We ran r2SCAN meta-GGA on NbRh2Pd in P4/mmm and found that its Fermi-level density of states is 0.83 per eV per atom.